Computed values

Crystal & Space group & Method & Result \\
\hline
C15 LuRh$_2$ & Fd$\bar{3}$m, no. 227 & r2SCAN meta-GGA & volume of the conventional unit cell (Z = 8) 407.8 Å³ \\
CeLaTe$_6$ & Amm2, no. 38 & PBE+D3(BJ) & volume of the conventional unit cell (Z = 2) 487.9 Å³ \\